Calculated properties

compound	space group	functional	result	lab value
orthorhombic Na2PbPa2O7	Imm2	r²SCAN shifted to the HSE06 gap	refractive index for 589 nm light polarised parallel to the a-axis 1.98; index of refraction for b-polarized light (589 nm) 2.04; index of refraction along c at a wavelength of 589 nm 2.02	-
triclinic Sr3Si2B6O16	P-1	r²SCAN shifted to the HSE06 gap	refractive index at 589 nm in a direction 10° from the b axis 1.65; principal index of refraction at λ = 589 nm with vibration direction 30° from c 1.67; RI at 589 nm (vibration direction 15° from a) 1.67	-
trigonal AgCuAlF6	P-31c	r²SCAN shifted to the HSE06 gap	ordinary refractive index at 589 nm 1.55; index of refraction along c at a wavelength of 589 nm 1.53	-
tetragonal Li2MnTiO4	I-4m2	r²SCAN+U shifted to the HSE06 gap	ordinary refractive index at 589 nm 2.48; index of refraction along c at a wavelength of 589 nm 2.55	-
triclinic C6H16CoN10O8	P-1	r²SCAN+rVV10 shifted to the HSE06 gap	refractive index at 589 nm in a direction 24° from the b axis 1.51; RI at 589 nm (vibration direction 45° from a) 1.64; refractive index at 589 nm for light polarized in a second direction, also 45° from a 1.72	-
orthorhombic GeSe	Pmmn	r²SCAN shifted to the HSE06 gap	refractive index for 589 nm light polarised parallel to the a-axis 6.16; index of refraction for b-polarized light (589 nm) 7.02; index of refraction along c at a wavelength of 589 nm 4.82	GeSe (Pnma): refractive index 4.25 (at 589 nm)
trigonal RbPuSnCl6	P312	r²SCAN+rVV10 shifted to the HSE06 gap	ordinary refractive index at 589 nm 1.75; index of refraction along c at a wavelength of 589 nm 1.70	-
orthorhombic InGa4S7	Pmn2_1	r²SCAN+rVV10 shifted to the HSE06 gap	refractive index for 589 nm light polarised parallel to the a-axis 2.55; index of refraction for b-polarized light (589 nm) 2.59; index of refraction along c at a wavelength of 589 nm 2.64	-
ilmenite-type NaNbO3	R-3	r²SCAN shifted to the HSE06 gap	ordinary refractive index at 589 nm 2.08; index of refraction along c at a wavelength of 589 nm 1.86	-
triclinic C18H18Cl2F4N2Pd	P-1	r²SCAN+rVV10 shifted to the HSE06 gap	RI at 589 nm (vibration direction 23° from a) 1.67; principal index of refraction at λ = 589 nm with vibration direction 22° from c 1.82; refractive index at 589 nm in a direction 46° from the b axis 1.87	-
InAlI4	P21/m	r²SCAN+rVV10 shifted to the HSE06 gap	principal index of refraction at λ = 589 nm with vibration direction 31° from c 2.21; RI at 589 nm (vibration direction 25° from a) 2.25; index of refraction for b-polarized light (589 nm) 2.28	-
Li4ZnBr6	Cc	r²SCAN+rVV10 shifted to the HSE06 gap	RI at 589 nm (vibration direction 12° from a) 1.77; index of refraction for b-polarized light (589 nm) 1.78; principal index of refraction at λ = 589 nm with vibration direction 29° from c 1.79	-
Rb2VTe2S	P-1	r²SCAN+rVV10 shifted to the HSE06 gap	RI at 589 nm (vibration direction 14° from a) 2.14; refractive index at 589 nm in a direction 32° from the b axis 2.77; n (λ = 589 nm, E nearly ⊥ ab) 2.88	-
orthorhombic ZrTaN3	Pnma	r²SCAN shifted to the HSE06 gap	refractive index for 589 nm light polarised parallel to the a-axis 3.73; index of refraction for b-polarized light (589 nm) 4.24; index of refraction along c at a wavelength of 589 nm 3.25	-
K(O2)F2	C2/m	r²SCAN+rVV10 shifted to the HSE06 gap	index of refraction for b-polarized light (589 nm) 1.49; RI at 589 nm (vibration direction 46° from a) 1.62; principal index of refraction at λ = 589 nm with vibration direction 35° from c 3.92	-
triclinic C13H22O5	P-1	r²SCAN+rVV10 shifted to the HSE06 gap	principal index of refraction at λ = 589 nm with vibration direction 41° from c 1.58; principal index of refraction at λ = 589 nm with vibration direction 56° from c 1.61; RI at 589 nm (vibration direction 48° from a) 1.62	-
Ga2SeS2	Cc	r²SCAN shifted to the HSE06 gap	RI at 589 nm (vibration direction 10° from a) 2.51; index of refraction for b-polarized light (589 nm) 2.54; n (λ = 589 nm, E nearly ⊥ ab) 2.56	-
Rb2Ag2F7	P-1	r²SCAN shifted to the HSE06 gap	refractive index at 589 nm in a direction 40° from the b axis 0.07; principal index of refraction at λ = 589 nm with vibration direction 40° from c 1.43; RI at 589 nm (vibration direction 46° from a) 1.66	-
monoclinic SrB2S4	P2_1/c	r²SCAN shifted to the HSE06 gap	RI at 589 nm (vibration direction 49° from a) 2.25; principal index of refraction at λ = 589 nm with vibration direction 29° from c 2.29; index of refraction for b-polarized light (589 nm) 2.32	-
NiF3	R-3	r²SCAN+U shifted to the HSE06 gap	ordinary refractive index at 589 nm 2.37; index of refraction along c at a wavelength of 589 nm 2.47	-
monoclinic FrIBr6	C2/m	r²SCAN+rVV10 shifted to the HSE06 gap	RI at 589 nm (vibration direction 29° from a) 2.35; index of refraction for b-polarized light (589 nm) 3.90; principal index of refraction at λ = 589 nm with vibration direction 45° from c 4.91	-
monoclinic Cs3Pr2SmTe6	C2/m	r²SCAN+rVV10 shifted to the HSE06 gap	refractive index along c* at a wavelength of 589 nm 2.63; index of refraction for b-polarized light (589 nm) 2.90; refractive index for 589 nm light polarised parallel to the a-axis 2.90	-
triclinic C15H16O2S	P-1	r²SCAN+rVV10 shifted to the HSE06 gap	RI at 589 nm (vibration direction 15° from a) 1.60; refractive index at 589 nm in a direction 35° from the b axis 2.04; principal index of refraction at λ = 589 nm with vibration direction 40° from c 2.17	-
monoclinic C10H6CuN4O4	P2_1/c	r²SCAN+rVV10 shifted to the HSE06 gap	principal index of refraction at λ = 589 nm with vibration direction 28° from c 1.53; index of refraction for b-polarized light (589 nm) 1.95; RI at 589 nm (vibration direction 29° from a) 2.03	-
tetragonal DyAg5F8	I-4	r²SCAN shifted to the HSE06 gap	ordinary refractive index at 589 nm 1.83; index of refraction along c at a wavelength of 589 nm 1.82	-
rhombohedral Cs4CdSb2	R-3m	r²SCAN+rVV10 shifted to the HSE06 gap	ordinary refractive index at 589 nm 2.69; index of refraction along c at a wavelength of 589 nm 3.86	-
monoclinic LiP2	P2_1/c	r²SCAN shifted to the HSE06 gap	refractive index at 589 nm for light polarized almost perpendicular to the bc plane 2.85; principal index of refraction at λ = 589 nm with vibration direction 9° from c 3.13; index of refraction for b-polarized light (589 nm) 3.13	-
rhombohedral GdBiSe3	R3m	r²SCAN+rVV10 shifted to the HSE06 gap	ordinary refractive index at 589 nm 4.15; index of refraction along c at a wavelength of 589 nm 3.59	-
CsC2N5	C2/c	r²SCAN shifted to the HSE06 gap	principal index of refraction at λ = 589 nm with vibration direction 17° from c 1.49; RI at 589 nm (vibration direction 14° from a) 1.68; index of refraction for b-polarized light (589 nm) 1.96	-
monoclinic AcCrAsO6	C2	r²SCAN+U shifted to the HSE06 gap	principal index of refraction at λ = 589 nm with vibration direction 32° from c 1.99; index of refraction for b-polarized light (589 nm) 2.09; RI at 589 nm (vibration direction 34° from a) 2.15	-
monoclinic In2TiF8	C2/m	r²SCAN+U+rVV10 shifted to the HSE06 gap	index of refraction for b-polarized light (589 nm) 1.67; refractive index along c* at a wavelength of 589 nm 1.79; refractive index for 589 nm light polarised parallel to the a-axis 1.88	-
monoclinic LaNiTeO6	C2	r²SCAN+U shifted to the HSE06 gap	principal index of refraction at λ = 589 nm with vibration direction 27° from c 1.99; RI at 589 nm (vibration direction 29° from a) 2.20; index of refraction for b-polarized light (589 nm) 2.31	-